Computed values

crystal; space group; functional; result
orthorhombic tridymite (SiO2); C2221; WC; "unit cell volume 328.4 Å³; number of atoms in the cell 24"
DyFe6Sn4Ge2; P6/mmm; DFT (PBE); "unit cell volume 212.2 Å³; number of atoms in the cell 13"
ordered HfSe0.5S2.5; Pm; HSE06+D3; unit cell volume (8 atoms) 161.6 Å³
Y2HfS5; Pnma; r²SCAN+rVV10; "unit cell volume 640.6 Å³; number of formula units Z 4"
Li; Im-3m; DFT (PBE); unit cell volume (2 atoms) 40.42 Å³
Sn3SSe2; Immm; DFT (PBEsol); "unit cell volume 305.4 Å³; number of atoms in the cell 12"
B2 PdCu; Pm-3m; DFT (r2SCAN); "unit cell volume 26.46 Å³; number of formula units Z 1"
FeScTeO6; P4_2nm; r²SCAN+U; "unit cell volume (Z = 2) 203.8 Å³; volume per atom 11.32 Å³"
Ti2Co2Ag; P4/mbm; DFT (r2SCAN); "unit cell volume 137.6 Å³; number of formula units Z 2; volume per atom 13.76 Å³"
cubic ZnIn2S4; -; PET-MAD-S 1.6 (machine-learned potential); unit cell volume (Z = 8) 1202 Å³
Mo3CrN4; P2/m; DFT (PBE); "unit cell volume (Z = 1) 77.10 Å³; volume per atom 9.637 Å³"
beta-MoB2; R-3m; HSE12s; "unit cell volume (hexagonal axes) 160.8 Å³; number of formula units Z 6"
Fe3Co; R-3m; EAM (force field); "unit cell volume (hexagonal axes) 138.9 Å³; number of formula units Z 3; volume per atom 11.58 Å³"
CaZrN2; R-3m; DFT (r2SCAN); "unit cell volume (hexagonal axes) 159.4 Å³; number of atoms in the cell 12; volume per atom 13.28 Å³"
CoPS; Pmn2_1; DFT (PBEsol); "unit cell volume 78.25 Å³; number of formula units Z 2; volume per atom 13.04 Å³"
Ca4O3; P4/nmm; DFT (r2SCAN); unit cell volume (Z = 10) 1289 Å³